Calculated properties

| crystal | space group | system | method | remark | result |
|---|---|---|---|---|---|
| Ta₂LaBa₃O₉ | #164 | - | DFT-r2SCAN | - | Ta quadrupolar coupling magnitude 276 MHz; highest ν_NQR(Ta) 59.1 MHz |
| Sn₂GaMg₃ | #15 | - | DFT-r2SCAN | - | hyperbolic bandwidth 0.00 eV; interband ε2 averaged over 800–2500 nm 55 |
| Hf₂GeN | #194 | - | DFT-r2SCAN | - | intraband plasma frequency 6.06 eV; RMS Fermi velocity 8.01 ×10⁵ m/s; product of electrical resistivity ρ and carrier mean free path λ 11.0 ×10⁻¹⁶ Ω m²; smallest principal plasma frequency 3.85 eV; maximum Drude plasma frequency 6.90 eV; ρλ along the most favorable axis 8.57 ×10⁻¹⁶ Ω m² |
| AmOAt | #129 | - | DFT-HSE06 | - | calculated bandgap energy 1.6 eV |
| Zn₂CdK₂S₄ | #12 | - | DFT-r2SCAN | - | average Bader volume per K atom 21.3 Å3; average Bader volume per Cd atom 17.4 Å3; average Bader volume per Zn atom 12.8 Å3; average Bader volume per S atom 30.6 Å3 |
| CaGeP₂ | #122 | - | SevenNet-0 (machine-learned potential) | - | volume per atom 23 A^3/atom |
| lanthanum copper oxyselenide (LaCuOSe) | #129 | electrons | r²SCAN+SOC | - | thermoelectric power (TEP) at 300 K with doping of 1e+18 per cubic centimetre -468 μV K⁻¹; thermoelectric power (TEP) at 300 K with doping of 1e+19 per cubic centimetre -274 μV K⁻¹; thermoelectric power (TEP) at 300 K with doping of 1e+20 per cubic centimetre -105 μV K⁻¹; thermoelectric power (TEP) at 300 K with doping of 1e+21 per cubic centimetre -27 μV K⁻¹ |
| ZrSe₂S | #11 | - | HSE06+SOC | - | thermoelectric power of the undoped crystal along its lowest-resistivity direction at 600 K -1137 μV K⁻¹; thermoelectric power of the undoped crystal along its lowest-resistivity direction at 900 K -821 μV K⁻¹; S (undoped, second-best conducting axis, 600 K) 947 μV K⁻¹; S (undoped, second-best conducting axis, 900 K) 701 μV K⁻¹; intrinsic thermopower along the third most conductive direction at 600 K -141 μV K⁻¹; intrinsic thermopower along the third most conductive direction at 900 K 28 μV K⁻¹ |
| VNb₃Se₆ | #182 | - | DFT-r2SCAN | metallic, and in good metals electrons carry most of the heat | Pugh ratio (K/G) 1.30; longitudinal wave velocity 5.00 km s⁻¹; shear-wave speed cs 3.08 km s⁻¹; average sound speed v_avg 3.40 km s⁻¹; θ_Debye 371 K; minimum lattice thermal conductivity 0.83 W/m·K |
| Al₆Ag₃Co | #156 | - | DFT-r2SCAN | metallic, and in good metals electrons carry most of the heat | Pugh ratio (K/G) 1.90; longitudinal wave velocity 5.86 km s⁻¹; shear-wave speed cs 3.26 km s⁻¹; average sound speed v_avg 3.63 km s⁻¹; θ_Debye 426 K; minimum lattice thermal conductivity 1.1 W/m·K |
| ThBa₂Li₂S₅ | #12 | - | DFT-HSE06 | - | calculated direct band gap 2.93 eV; calculated band gap with SOC 2.65 eV; calculated smallest same-k valence-to-conduction gap with SOC 2.93 eV |
| MnCu₂K₃Cl₉ | #164 | - | r²SCAN+U | - | volume per atom 23 A^3/atom |
| RuCr₄Nb₅ | #123 | - | DFT-r2SCAN | - | Vzz(Ru) -1.91 ×10²¹ V/m²; Ru-site field-gradient asymmetry parameter 0.00; Ru quadrupolar coupling magnitude 21.3 MHz; highest ν_NQR(Ru) 6.39 MHz |
| Mn2FeHf3Sb6 | P-31m | - | PBEsol+SOC | - | density of states N(E) averaged over approximately EF ± 0.4 eV 0.725 states/eV per atom; largest atomic spin magnetic moment 3.526 μB; magnitude of the largest atomic orbital magnetic moment 0.179 μB |
| RhCrV₆ | #65 | - | r²SCAN+SOC | - | magnetocrystalline anisotropy constant 0.062 MJ/m³; magneto-crystalline anisotropy energy E_MCA 0.0067 meV per magnetic atom |
| NiNb₂O₁₀S₂ | #2 | - | r²SCAN+U | - | magnetic moment 0.0 μB per atom |